DFT results

Q: What does r2SCAN with HSE06 band edges give for a Bi monovacancy in Aurivillius-phase CaBi2Ta2O9 in Cmc2_1, #36 (in the growth that favours it most) (remark: further charges may be stable)?
A: The ΔEf(q = +3) with the Fermi energy at the VBM is 1.13 eV, the ΔEf(q = +2) with the Fermi energy at the VBM is 1.83 eV, the ΔEf(q = +1) with the Fermi energy at the VBM is 2.93 eV, the ΔEf(q = 0) with the Fermi energy at the VBM is 4.73 eV, the ΔEf(q = -1) with the Fermi energy at the VBM is 6.63 eV and the ΔEf(q = -3) with the Fermi energy at the VBM is 8.69 eV.

Task: estimate the r2SCAN+rVV10 result for orthorhombic Y4N2Te3 in Pnna, #52.
Answer: energy offset between the first and second valence bands 0.15 eV

Q: What does DFT-r2SCAN give for trigonal LaGeSbO6 in P312, #149 (at 300 K)?
A: The κL is 9.2 W/(m·K), the κL (isotopically pure) is 9.3 W/(m·K), the lattice thermal conductivity κL for 100 nm grains is 6.3 W/(m·K), the lattice contribution to the thermal diffusivity is 4.0 mm²/s, the constant-volume volumetric heat capacity ρc_v is 2.32 MJ/(m³ K) and the anharmonic phonon linewidth as a percentage of phonon frequency (weighted by heat capacity) is 1.2.

Task: estimate the DFT-r2SCAN result for the (001) surface of Cu2Ga2SeS3 in C2.
Answer: surface formation energy 0.54 J/m2